DFT (r2SCAN) predicts that In3Co (P4_2/mnm) has a SC transition temperature (mu star = 0.10) of 0.00 K and a SC transition temperature (mu star = 0.16) of 0.00 K.
PBEsol + spin-orbit coupling predicts that Ta2La3N6 (I4/mmm) has a SC transition temperature (mu star = 0.10) of 8.9 K and a SC transition temperature (mu star = 0.16) of 5.1 K.
PBEsol + spin-orbit coupling predicts that InBi2Te4 (R-3m) has a SC transition temperature (mu star = 0.10) of 8.5 K and a SC transition temperature (mu star = 0.16) of 6.3 K.
DFT (r2SCAN) gives Zn3Ti3O (Fd-3m) a SC transition temperature (mu star = 0.10) of 5.1 K and a SC transition temperature (mu star = 0.16) of 2.0 K.